Formula & Symmetry & Functional & Result \\
\hline
orthorhombic La$_{5}$Sn & #65 & r2SCAN & volume of the unit cell 409.4 Å³; number of atoms in the cell 12; volume per atom 34.12 Å³ \\
trigonal In$_{2}$AlP$_{2}$As & #156 & PBEsol & cell volume 147.1 Å³; number of formula units Z 1 \\